First-principles data

r2SCAN+rVV10 predicts that tetragonal CaCoSi [P4/nmm] has a C11 of 174 GPa, a C12 of 44.8 GPa, a C13 of 32.8 GPa, a C33 of 27.8 GPa, a C44 of 42.1 GPa and a C66 of 87.2 GPa.